Simulation summary

We ran r2SCAN on BaMgO2 [P4/nmm] (remark: has imaginary modes) and found that its frequency of the most unstable phonon mode is -21 cm^-1, its maximum phonon wavenumber is 600 cm^-1 and its highest longitudinal-optic mode frequency at the Brillouin zone centre is 582 cm^-1.
We ran r2SCAN+U+rVV10 on KSnVCl6 [P312, trigonal] (remark: has imaginary modes) and found that its frequency of the most unstable phonon mode is -48 cm^-1, its maximum phonon wavenumber is 329 cm^-1 and its highest longitudinal-optic mode frequency at the Brillouin zone centre is 322 cm^-1.
We ran r2SCAN on SrCa2MgF8 [P2/m, monoclinic] (remark: has imaginary modes) and found that its frequency of the most unstable phonon mode is -87 cm^-1, its maximum phonon wavenumber is 497 cm^-1 and its highest longitudinal-optic mode frequency at the Brillouin zone centre is 497 cm^-1.
We ran r2SCAN on Ba3SrTa2O9 [P63/mmc, hexagonal] (remark: has imaginary modes) and found that its frequency of the most unstable phonon mode is -121 cm^-1 and its maximum phonon wavenumber is 851 cm^-1.